DFT results

| crystal | space group | functional | remark | energy above hull [meV/atom] | density [g/cm³] |
|---|---|---|---|---|---|
| HoSmRb2Te4 | P2/m, #10 | r2SCAN+rVV10 | 4f levels left out | 2 | 5.57 |